First-principles data

According to HSE06, intermetallic PdAu2Zn2 (R-3m, no. 166) has an electronic DOS in a window of about ±0.2 eV centered on the Fermi energy of 0.186 states/eV per atom.
According to HISS, intermetallic Sc2PdGa2 (P4/mbm, no. 127) has an electronic DOS in a window of about ±0.2 eV centered on the Fermi energy of 0.459 states/eV per atom, a G_VRH of 56.68 GPa, a Young's modulus E in the Hill approximation of 143.9 GPa, an elastic stiffness coefficient c11 of 159.8 GPa, an elastic stiffness coefficient c12 of 113.3 GPa and an elastic stiffness coefficient c13 of 60.77 GPa.